Simulation summary

Crystal  Symmetry  Method  Energy width ΔE of the hyperbolic window [eV]  Mean ε2 over 800–2500 nm (interband only, no Drude term)
Mg4AuZn3  R-3m  r²SCAN  0.00  56
YZn10Ga2  Fmmm  r²SCAN  0.00  55
LaRhPtIn$_2$  P4/nmm, No. 129  r²SCAN  0.00  40
Ca3Mg4Ag4  Immm  r²SCAN  0.00  49
Ba2ZnAl4Si3  P-4m2  r²SCAN  0.15  29
Sr$_2$LaPt$_9$  R$\bar{3}$m, No. 166  r²SCAN  0.00  42
Ca$_2$Pd$_2$Si  Fdd2, No. 43  r²SCAN  0.00  38
BaPd6Ga12  R-3m  r²SCAN  0.00  54